Within r2SCAN meta-GGA, orthorhombic SrNi2In3 [Cmcm, no. 63] is found to have a resistivity times mean free path along worst axis of 20.2 ×10⁻¹⁶ Ω m².

Within HSE06 hybrid DFT, Rb3CaPb2Cl9 [P-3m1] is found to have a computed least direct gap of 4.22 eV, a computed band gap with spin-orbit coupling of 3.19 eV and a computed least direct gap with spin-orbit coupling of 3.19 eV.

Within PBEsol+U, PdF2-type nickel fluoride (ferromagnetic alignment) is found to have a largest spin moment on one atom of 1.743 μB. Measurements on NiF2 (rutile, P42/mnm) find an ordered moment of 2 μB (for Ni).

Within r2SCAN+D3(BJ), monoclinic Hf2TiS5Se [Cm, no. 8] is found to have an energy of formation of -1.73 eV per atom.